First-principles data

Q: What does DFT-HSE06 give for Hg2MgZnSe4 (mercury magnesium zinc selenide) [#39]?
A: The volume of the conventional unit cell is 862.4 Å³ and the number of formula units Z is 4.

Q: What does r²SCAN+rVV10 give for CsPaPo3 [Pm-3m]?
A: The unit-cell volume is 221.9 Å³ and the number of atoms in the cell is 5.

Q: What does DFT (LDA) give for LiCu2F4 [Fd-3m]?
A: The unit cell volume is 606.2 Å³ and the number of formula units Z is 8.

Q: What does DFT-PBEsol give for SnPbBi2O4Cl2 [Amm2]?
A: The unit-cell volume (Z = 2) is 372.4 Å³ and the volume per atom is 18.62 Å³.

Task: estimate the r²SCAN+rVV10 result for AgAuBr4 (silver gold bromide) [#72].
Answer: conventional cell volume (Z = 4) 712.8 Å³

Task: estimate the DFT-r2SCAN result for intermetallic FeCo5 [#12].
Answer: volume of the conventional unit cell 133.4 Å³ and number of atoms in the cell 12

Q: What does DFT-PBEsol give for SrNiCuSi [P63mc]?
A: The cell volume (8 atoms) is 148.5 Å³ and the volume per atom is 18.56 Å³.

Task: estimate the DFT-r2SCAN result for MnHfH6 (manganese hafnium hydride) [#166].
Answer: volume of the conventional unit cell (hexagonal axes, Z = 3) 157.3 Å³

Task: estimate the DFT-r2SCAN result for HfMoO5 [I4mm].
Answer: unit cell volume 265.9 Å³, number of atoms in the cell 14 and volume per atom 19.00 Å³

Q: What does DFT-r2SCAN give for MgZn2WN4 (magnesium zinc tungsten nitride) [#121]?
A: The unit cell volume (Z = 2) is 198.6 Å³ and the volume per atom is 12.41 Å³.

Task: estimate the DFT-r2SCAN result for Sn4SiGeN8 [#6].
Answer: volume of the unit cell 207.3 Å³ and number of formula units Z 1

Q: What does DFT-r2SCAN give for MnPdPt [P4/mmm]?
A: The unit cell volume is 177.7 Å³, the number of atoms in the cell is 12 and the volume per atom is 14.81 Å³.

Task: estimate the DFT (LDA) result for MgSnO2 (magnesium tin oxide) [#99].
Answer: volume of the unit cell (Z = 3) 196.8 Å³ and volume per atom 16.40 Å³

Q: What does DFT-r2SCAN give for CaLa2O2 (calcium lanthanum oxide) [#139]?
A: The volume of the conventional unit cell (Z = 2) is 304.5 Å³ and the volume per atom is 30.45 Å³.

Task: estimate the PET-MAD-S 1.6 (machine-learned potential) result for intermetallic Ta5Ir4Pd [#123].
Answer: cell volume V 160.0 Å³, number of atoms in the cell 10 and volume per atom 16.00 Å³

Task: estimate the HSE12 result for La5Pb2O12 [C2/m].
Answer: cell volume 617.3 Å³ and number of formula units Z 2

Q: What does MACE-MPA-0+D3(BJ) (machine-learned potential) give for α-Al2O3?
A: The conventional cell volume (hexagonal axes) is 257.3 Å³ and the number of formula units Z is 6.

Q: What does EAM (force field) give for intermetallic Ta4CuNi2 [#65]?
A: The unit cell volume is 209.1 Å³, the number of formula units Z is 2 and the volume per atom is 14.94 Å³.

Q: What does r²SCAN+D3 give for AuTe2I [#51]?
A: The cell volume is 248.1 Å³ and the number of atoms in the cell is 8.

Q: What does DFT-PBEsol give for LaLu3Co4Si4 [I4mm]?
A: The unit cell volume (Z = 2) is 400.1 Å³.

Task: estimate the PET-OMAD-S (machine-learned potential) result for NaLiNb2O6 (sodium lithium niobium oxide) [#146].
Answer: cell volume V (hexagonal axes) 341.7 Å³, number of formula units Z 3 and volume per atom 11.39 Å³

Task: estimate the DFT-r2SCAN result for KAgZn3S2O2 [#8].
Answer: unit-cell volume 303.4 Å³, number of formula units Z 2 and volume per atom 16.86 Å³

Q: What does DFT (LDA) give for 3R-MoSSe?
A: The unit cell volume (hexagonal axes, Z = 3) is 164.4 Å³.

Task: estimate the r²SCAN+rVV10 result for ordered Sb2Se0.5Te2.5 [#8].
Answer: volume of the conventional unit cell (20 atoms) 651.7 Å³